crystal, symmetry, theory, result, measured
orthorhombic perovskite BTO, -, WC, electron effective mass 0.70 electron masses, BaTiO3 (P4mm): electron mass 6.5 m_e (n-type)
trigonal Y2In3Ga3P8, P3m1, PET-OMat-S (machine-learned potential), formation energy -0.46 eV per atom, -